According to r2SCAN, tetragonal PdPtRh2 (space group P4mm, #99) has an average partial charge on rhodium by Bader partitioning of 0.09 e, an average partial charge on palladium by Bader partitioning of 0.01 e and an average partial charge on platinum by Bader partitioning of -0.19 e.